We ran DFT (r2SCAN) on EuCu(CO3)2 (C2/c) and found that its computed insulating-spin bandgap is 3.96 eV.